Within r2SCAN, beta-TiFeH (Pmma) is found to have a net magnetic moment of 1.0 μB per formula unit.
Within PBEsol+SOC, LiMn3C (No. 221) (remark: other calculations of this phase find no net moment) is found to have a net magnetic moment of 5.98 μB per formula unit.
Within r2SCAN+rVV10, rock-salt YAs (Fm-3m) is found to have a net magnetic moment of 0.00 μB per formula unit.
NaTlNbCl6 (P-31c) was studied in r2SCAN+rVV10, where its net magnetic moment equals 1.00 μB per formula unit.